First-principles data

Rb1 Te2 Y1 (P6₃/mmc); r2SCAN + spin-orbit coupling; spin splitting of the valence band 0.00 meV; coefficient α of the SOC-induced valence-band spin splitting 0.00 eV Å; spin-splitting energy ΔE (CB) 0.00 meV; linear spin-splitting coefficient of the conduction band 0.00 eV Å
ZnF₂·4H₂O (Pca2₁); r2SCAN + spin-orbit coupling; spin splitting of the valence band 0.00 meV; spin-splitting energy ΔE (CB) 0.00 meV
CsYZnTe3 (Cmcm); r2SCAN + spin-orbit coupling; spin splitting of the valence band 0.00 meV; coefficient α of the SOC-induced valence-band spin splitting 0.00 eV Å; spin-splitting energy ΔE (CB) 0.00 meV; linear spin-splitting coefficient of the conduction band 0.00 eV Å
O5 Os1 Sr1 (Cc); r2SCAN + spin-orbit coupling; spin splitting of the valence band 1 meV; spin-splitting energy ΔE (CB) 12 meV; linear spin-splitting coefficient of the conduction band 0.14 eV Å
Ge1 N3 Sr3 (R3̄); r2SCAN + spin-orbit coupling; spin splitting of the valence band 0.00 meV; coefficient α of the SOC-induced valence-band spin splitting 0.00 eV Å; spin-splitting energy ΔE (CB) 0.00 meV; linear spin-splitting coefficient of the conduction band 0.00 eV Å
2H-LiTaSe₂; r2SCAN + spin-orbit coupling; spin splitting of the valence band 0.00 meV; coefficient α of the SOC-induced valence-band spin splitting 0.00 eV Å; spin-splitting energy ΔE (CB) 0.00 meV; linear spin-splitting coefficient of the conduction band 0.00 eV Å
Ca3SiO (Imma); r2SCAN + spin-orbit coupling; spin splitting of the valence band 0.00 meV; coefficient α of the SOC-induced valence-band spin splitting 0.00 eV Å; spin-splitting energy ΔE (CB) 0.00 meV; linear spin-splitting coefficient of the conduction band 0.00 eV Å
SrCaBiI (R-3m); r2SCAN + spin-orbit coupling; spin splitting of the valence band 0.00 meV; coefficient α of the SOC-induced valence-band spin splitting 0.00 eV Å; spin-splitting energy ΔE (CB) 0.00 meV; linear spin-splitting coefficient of the conduction band 0.00 eV Å
K2P2S6 (Immm); r2SCAN + spin-orbit coupling; spin splitting of the valence band 0.00 meV; coefficient α of the SOC-induced valence-band spin splitting 0.00 eV Å; spin-splitting energy ΔE (CB) 0.00 meV; linear spin-splitting coefficient of the conduction band 0.00 eV Å
K1 S5 Ta1 (P2₁/c); r2SCAN + spin-orbit coupling; spin splitting of the valence band 0.00 meV; coefficient α of the SOC-induced valence-band spin splitting 0.00 eV Å; spin-splitting energy ΔE (CB) 0.00 meV; linear spin-splitting coefficient of the conduction band 0.00 eV Å
O6 Pt1 Ra2 Th1 (Fm3̄m); r2SCAN + spin-orbit coupling; spin splitting of the valence band 0.00 meV; coefficient α of the SOC-induced valence-band spin splitting 0.00 eV Å; spin-splitting energy ΔE (CB) 0.00 meV; linear spin-splitting coefficient of the conduction band 0.00 eV Å
Al1 Fe1 H6 Li1 (P6₃); r2SCAN + spin-orbit coupling; spin splitting of the valence band 0.00 meV; spin-splitting energy ΔE (CB) 0.00 meV
δ-ZnAu2(CN)4 (C2/c); r2SCAN + spin-orbit coupling; spin splitting of the valence band 0.00 meV; coefficient α of the SOC-induced valence-band spin splitting 0.00 eV Å; spin-splitting energy ΔE (CB) 0.00 meV; linear spin-splitting coefficient of the conduction band 0.00 eV Å
NaSe2 (I-42d); r2SCAN + spin-orbit coupling; spin splitting of the valence band 0.00 meV; spin-splitting energy ΔE (CB) 2 meV
C₁₂H₁₂N₂O₃ (P1̄); r2SCAN + spin-orbit coupling; spin splitting of the valence band 0.00 meV; coefficient α of the SOC-induced valence-band spin splitting 0.00 eV Å; spin-splitting energy ΔE (CB) 0.00 meV; linear spin-splitting coefficient of the conduction band 0.00 eV Å
Al1 O8 Re1 W1 (P3m1); r2SCAN + spin-orbit coupling; spin splitting of the valence band 0.00 meV; spin-splitting energy ΔE (CB) 82 meV; linear spin-splitting coefficient of the conduction band 0.32 eV Å
C₁₈H₁₄Br₄N₂O₆ (P1̄); r2SCAN + spin-orbit coupling; spin splitting of the valence band 0.00 meV; coefficient α of the SOC-induced valence-band spin splitting 0.00 eV Å; spin-splitting energy ΔE (CB) 0.00 meV; linear spin-splitting coefficient of the conduction band 0.00 eV Å
Ca8 N4 Pd1 (F4̄3m); r2SCAN + spin-orbit coupling; spin splitting of the valence band 0.00 meV; spin-splitting energy ΔE (CB) 41 meV
BaTiO₃ (barium titanium oxide) (C2/c); r2SCAN + spin-orbit coupling; spin splitting of the valence band 0.00 meV; coefficient α of the SOC-induced valence-band spin splitting 0.00 eV Å; spin-splitting energy ΔE (CB) 0.00 meV; linear spin-splitting coefficient of the conduction band 0.00 eV Å
Cl3 F1 Si1 (Pnma); r2SCAN + spin-orbit coupling; spin splitting of the valence band 0.00 meV; coefficient α of the SOC-induced valence-band spin splitting 0.00 eV Å; spin-splitting energy ΔE (CB) 0.00 meV; linear spin-splitting coefficient of the conduction band 0.00 eV Å
RbAgBaBr4 (P21/m); r2SCAN + spin-orbit coupling; spin splitting of the valence band 0.00 meV; coefficient α of the SOC-induced valence-band spin splitting 0.00 eV Å; spin-splitting energy ΔE (CB) 0.00 meV; linear spin-splitting coefficient of the conduction band 0.00 eV Å
PdB2S4O16 (P-1); r2SCAN + spin-orbit coupling; spin splitting of the valence band 0.00 meV; coefficient α of the SOC-induced valence-band spin splitting 0.00 eV Å; spin-splitting energy ΔE (CB) 0.00 meV; linear spin-splitting coefficient of the conduction band 0.00 eV Å
C₁₀H₁₂IN₃O (P1̄); r2SCAN + spin-orbit coupling; spin splitting of the valence band 0.00 meV; coefficient α of the SOC-induced valence-band spin splitting 0.00 eV Å; spin-splitting energy ΔE (CB) 0.00 meV; linear spin-splitting coefficient of the conduction band 0.00 eV Å
O2 Pa2 S2 Se1 (R3̄m); r2SCAN + spin-orbit coupling; spin splitting of the valence band 0.00 meV; coefficient α of the SOC-induced valence-band spin splitting 0.00 eV Å; spin-splitting energy ΔE (CB) 0.00 meV; linear spin-splitting coefficient of the conduction band 0.00 eV Å